Calculated properties

According to r²SCAN+U, orthorhombic CdZnCo2F8 [Cmmm, No. 65] (T = 300 K) has a cubic anharmonicity of the forces at classical thermal amplitudes as a percentage of the harmonic term of 22, a four-phonon share of heat-carrying phonon scattering in per cent of 19 and a Wigner coherence term as a percentage of total κ_L of 13. At the DFT (r2SCAN) level, tetragonal Ca3BN3 [P4/mmm, No. 123] (T = 300 K) shows a cubic anharmonicity of the forces at classical thermal amplitudes as a percentage of the harmonic term of 17, a four-phonon share of heat-carrying phonon scattering in per cent of 17 and a Wigner coherence term as a percentage of total κ_L of 2. According to DFT (r2SCAN), La4O4Se2S [Amm2] (at 600 K) has a cubic anharmonicity of the forces at classical thermal amplitudes as a percentage of the harmonic term of 22, a four-phonon share of heat-carrying phonon scattering in per cent of 11 and a Wigner coherence term as a percentage of total κ_L of 15. At the DFT (r2SCAN) level, monoclinic RhSnS [P21/c, No. 14] (T = 300 K) shows a cubic anharmonicity of the forces at classical thermal amplitudes as a percentage of the harmonic term of 16, a four-phonon share of heat-carrying phonon scattering in per cent of 2 and a Wigner coherence term as a percentage of total κ_L of 1. According to DFT (r2SCAN), triclinic Cs2Li2GeO4 [P-1, No. 2] (T = 300 K) has a cubic anharmonicity of the forces at classical thermal amplitudes as a percentage of the harmonic term of 20, a four-phonon share of heat-carrying phonon scattering in per cent of 12 and a Wigner coherence term as a percentage of total κ_L of 23. At the r²SCAN+U level, rhombohedral ZnMnO3 [R-3, No. 148] (T = 300 K) shows a cubic anharmonicity of the forces at classical thermal amplitudes as a percentage of the harmonic term of 14, a four-phonon share of heat-carrying phonon scattering in per cent of 12 and a Wigner coherence term as a percentage of total κ_L of 3. According to r²SCAN+rVV10, monoclinic BaCa4Se5 [C2/m, No. 12] (T = 300 K) has a cubic anharmonicity of the forces at classical thermal amplitudes as a percentage of the harmonic term of 18, a four-phonon share of heat-carrying phonon scattering in per cent of 8 and a Wigner coherence term as a percentage of total κ_L of 4. At the r²SCAN+U+rVV10 level, beta-TiBr3 [P63/mcm, No. 193] (T = 600 K) shows a cubic anharmonicity of the forces at classical thermal amplitudes as a percentage of the harmonic term of 27, a four-phonon share of heat-carrying phonon scattering in per cent of 35 and a Wigner coherence term as a percentage of total κ_L of 7. According to DFT (r2SCAN), monoclinic Gd2WO6 [P2/c, No. 13] (T = 600 K) has a cubic anharmonicity of the forces at classical thermal amplitudes as a percentage of the harmonic term of 19, a four-phonon share of heat-carrying phonon scattering in per cent of 8 and a Wigner coherence term as a percentage of total κ_L of 28. At the r²SCAN+rVV10 level, Cu2CrS4 [P-42m] (at 300 K) shows a cubic anharmonicity of the forces at classical thermal amplitudes as a percentage of the harmonic term of 17, a four-phonon share of heat-carrying phonon scattering in per cent of 9 and a Wigner coherence term as a percentage of total κ_L of 2. According to DFT (r2SCAN), monoclinic KBPO4F [Cc, No. 9] (T = 600 K) has a cubic anharmonicity of the forces at classical thermal amplitudes as a percentage of the harmonic term of 19, a four-phonon share of heat-carrying phonon scattering in per cent of 26 and a Wigner coherence term as a percentage of total κ_L of 27. At the r²SCAN+rVV10 level, PbSnTe2 [R3m] (at 300 K) shows a cubic anharmonicity of the forces at classical thermal amplitudes as a percentage of the harmonic term of 25, a four-phonon share of heat-carrying phonon scattering in per cent of 13 and a Wigner coherence term as a percentage of total κ_L of 7. At the DFT (r2SCAN) level, rhombohedral KCrSe2 [R-3m, No. 166] (T = 600 K) shows a cubic anharmonicity of the forces at classical thermal amplitudes as a percentage of the harmonic term of 26, a four-phonon share of heat-carrying phonon scattering in per cent of 20 and a Wigner coherence term as a percentage of total κ_L of 5. According to r²SCAN+rVV10, YbOBr [P4/nmm] (at 600 K) has a cubic anharmonicity of the forces at classical thermal amplitudes as a percentage of the harmonic term of 21, a four-phonon share of heat-carrying phonon scattering in per cent of 20 and a Wigner coherence term as a percentage of total κ_L of 5. According to DFT (r2SCAN), rhombohedral Y2CSe [R3m, No. 160] (T = 300 K) has a cubic anharmonicity of the forces at classical thermal amplitudes as a percentage of the harmonic term of 13, a four-phonon share of heat-carrying phonon scattering in per cent of 6 and a Wigner coherence term as a percentage of total κ_L of 1. At the DFT (r2SCAN) level, hexagonal MoAl5 [P6322, No. 182] (T = 600 K) shows a cubic anharmonicity of the forces at classical thermal amplitudes as a percentage of the harmonic term of 19, a four-phonon share of heat-carrying phonon scattering in per cent of 10 and a Wigner coherence term as a percentage of total κ_L of 9. At the DFT (r2SCAN) level, hexagonal Ca2Sn3O8 [P63mc, No. 186] (T = 600 K) shows a cubic anharmonicity of the forces at classical thermal amplitudes as a percentage of the harmonic term of 22, a four-phonon share of heat-carrying phonon scattering in per cent of 9 and a Wigner coherence term as a percentage of total κ_L of 18. According to DFT (r2SCAN), Dy2W3O12 [C2/c] (at 300 K) has a cubic anharmonicity of the forces at classical thermal amplitudes as a percentage of the harmonic term of 13, a four-phonon share of heat-carrying phonon scattering in per cent of 7 and a Wigner coherence term as a percentage of total κ_L of 23. According to DFT (r2SCAN), monoclinic La2MgHfO6 [P21/c, No. 14] (T = 600 K) has a cubic anharmonicity of the forces at classical thermal amplitudes as a percentage of the harmonic term of 20, a four-phonon share of heat-carrying phonon scattering in per cent of 10 and a Wigner coherence term as a percentage of total κ_L of 27. According to DFT (r2SCAN), tetragonal BeS [P42/mnm, No. 136] (T = 300 K) has a cubic anharmonicity of the forces at classical thermal amplitudes as a percentage of the harmonic term of 17, a four-phonon share of heat-carrying phonon scattering in per cent of 5 and a Wigner coherence term as a percentage of total κ_L of 0.00. According to DFT (r2SCAN), monoclinic Ba2In2O5 [C2/m, No. 12] (T = 300 K) has a cubic anharmonicity of the forces at classical thermal amplitudes as a percentage of the harmonic term of 19, a four-phonon share of heat-carrying phonon scattering in per cent of 8 and a Wigner coherence term as a percentage of total κ_L of 11. At the DFT (r2SCAN) level, monoclinic HfTi2Ni3PdAs4 [Pm, No. 6] (T = 600 K) shows a cubic anharmonicity of the forces at classical thermal amplitudes as a percentage of the harmonic term of 25, a four-phonon share of heat-carrying phonon scattering in per cent of 6 and a Wigner coherence term as a percentage of total κ_L of 9. According to DFT (r2SCAN), orthorhombic Cu4ZnFeGe2S8 [Amm2, No. 38] (T = 600 K) has a cubic anharmonicity of the forces at classical thermal amplitudes as a percentage of the harmonic term of 30, a four-phonon share of heat-carrying phonon scattering in per cent of 25 and a Wigner coherence term as a percentage of total κ_L of 7. At the DFT (r2SCAN) level, Ba2CaSeO6 [Fm-3m] (at 600 K) shows a cubic anharmonicity of the forces at classical thermal amplitudes as a percentage of the harmonic term of 17, a four-phonon share of heat-carrying phonon scattering in per cent of 17 and a Wigner coherence term as a percentage of total κ_L of 7.